Computed values

| Compound | Symmetry | Case | Functional | Result |
|---|---|---|---|---|
| rock-salt aluminium nitride | - | Hg_Al | r²SCAN, against HSE06's band edges | acceptor energy level E_A measured from the top of the valence band 1.50 eV; depth of the defect's deepest level from the nearer band edge 1.50 eV |
| CdAlAsSe | R3m | Sb_Se | r²SCAN+rVV10, against HSE06's band edges | acceptor energy level E_A measured from the top of the valence band 0.95 eV; depth of the defect's deepest level from the nearer band edge 0.95 eV |
| barium bismuth oxide (Ba2Bi2O5) | P21/c | Li_Bi | r²SCAN, against HSE06's band edges | acceptor energy level E_A measured from the top of the valence band 1.06 eV |
| ordered In0.75Ga0.25P | P-43m | Fe_In | r²SCAN, against HSE06's band edges | acceptor energy level E_A measured from the top of the valence band 0.87 eV; depth of the defect's deepest level from the nearer band edge 0.70 eV |